| Crystal | Space group | System | Theory | Result |
|---|---|---|---|---|
| orthorhombic Be₈HfZr₃ | Fmmm, No. 69 | - | r²SCAN | D(E) averaged from about 0.4 eV below to about 0.4 eV above EF 0.595 states/eV per atom |
| hexagonal SrNi₂Zn₃ | P6/mmm, No. 191 | - | GGA-PBEsol | D(E) averaged from about 0.4 eV below to about 0.4 eV above EF 0.507 states/eV per atom |
| hexagonal Pd2Ge | P-62m | Pb substituting for Pd (11-fold site), 5.56% Pb | DFT-LDA | D(E) averaged from about 0.4 eV below to about 0.4 eV above EF 0.261 states/eV per atom |
| hexagonal V₄InC₂Sb | P-6m2, No. 187 | Zn_In, on 1 of 4 sublattice sites | DFT-LDA | D(E) averaged from about 0.4 eV below to about 0.4 eV above EF 0.793 states/eV per atom |
| trigonal VPt₂S₂Se₄ | P-3m1, No. 164 | (10-10)-layered antiferromagnetic order | rev-vdW-DF2 | D(E) averaged from about 0.4 eV below to about 0.4 eV above EF 0.499 states/eV per atom; largest local spin magnetic moment μ_spin 1.352 Bohr magnetons; energy relative to the solution obtained from ferromagnetic initial spins 81.00 meV per V atom |
| ScNb2B6 | P-31m | neutral B vacancy, 54-atom cell | OFR2 | D(E) averaged from about 0.4 eV below to about 0.4 eV above EF 0.197 states/eV per atom |
| tetragonal La₃Ni₂C₆ | I4/mmm, No. 139 | - | GGA-PBEsol | D(E) averaged from about 0.4 eV below to about 0.4 eV above EF 0.708 states/eV per atom |
| trigonal HfVGaN | P-3m1, No. 164 | - | MS-B86bl | D(E) averaged from about 0.4 eV below to about 0.4 eV above EF 0.494 states/eV per atom |